1. K₂Ca₇ [P3̄m1]: r²SCAN+rVV10 magnetic moment per formula unit 0.00 μB